Calculated properties

Bi2 Br1 O4 Tm1 in P4/mmm, #123; GW (G₀W₀@r²SCAN) (remark: 4f levels left out); computed direct gap Eg^dir: 3.18 eV; Z(VBM): 0.78; quasiparticle weight at the conduction band minimum: 0.83; computed E_gap with SO coupling: 2.63 eV; computed min. direct gap (incl. SOC): 3.01 eV